Within r2SCAN+rVV10, Sr4S3 (R-3m) is found to have a wavelength (dip in reflectance) of 460 nm and a reflectance (dip in reflectance) of 8 %.
La3Al2O7 (I4/mmm) was studied in DFT-r2SCAN, where its wavelength (dip in reflectance) equals 560 nm and its reflectance (dip in reflectance) equals 9 %.
Within DFT-r2SCAN, Ti3Cu2Ga4 (C2/m) is found to have a wavelength (dip in reflectance) of 480 nm and a reflectance (dip in reflectance) of 39 %.
V5MoRu4 (P4/mmm) was studied in DFT-r2SCAN, where its wavelength (dip in reflectance) equals 520 nm and its reflectance (dip in reflectance) equals 60 %.
Bi2AuO5 (P4/ncc) was studied in DFT-r2SCAN, where its wavelength (dip in reflectance) equals 740 nm and its reflectance (dip in reflectance) equals 20 %.
Within DFT-r2SCAN, YNi2Sn2 (P4/nmm) is found to have a wavelength (dip in reflectance) of 480 nm and a reflectance (dip in reflectance) of 38 %.
ZrIrSn (F-43m) was studied in DFT-r2SCAN, where its wavelength (dip in reflectance) equals 450 nm and its reflectance (dip in reflectance) equals 49 %.
Within DFT-r2SCAN, Sr4CuAg3 (Pmm2) is found to have a wavelength (dip in reflectance) of 740 nm and a reflectance (dip in reflectance) of 60 %.
Within r2SCAN+rVV10, Cs2Tl2Te2Se (C2/m) is found to have a wavelength (dip in reflectance) of 480 nm and a reflectance (dip in reflectance) of 18 %.
Within DFT-r2SCAN, Mg5Ga4 (C2/m) is found to have a wavelength (dip in reflectance) of 720 nm and a reflectance (dip in reflectance) of 61 %.
Within DFT-r2SCAN, La2NiPdGe2 (P-6m2) is found to have a wavelength (dip in reflectance) of 480 nm and a reflectance (dip in reflectance) of 35 %.
NiGa3 (Pnma) was studied in DFT-r2SCAN, where its wavelength (dip in reflectance) equals 420 nm and its reflectance (dip in reflectance) equals 59 %.
CaGa4Al (P6/mmm) was studied in DFT-r2SCAN, where its wavelength (dip in reflectance) equals 720 nm and its reflectance (dip in reflectance) equals 71 %.
Within r2SCAN+rVV10, Ba3SiBr2 (Immm) is found to have a wavelength (dip in reflectance) of 610 nm and a reflectance (dip in reflectance) of 22 %.
Within DFT-r2SCAN, Ba2PtAg (P2_1/m) is found to have a wavelength (dip in reflectance) of 490 nm and a reflectance (dip in reflectance) of 35 %.
Within DFT-r2SCAN, YNiZn4 (P-6m2) is found to have a wavelength (dip in reflectance) of 430 nm and a reflectance (dip in reflectance) of 43 %.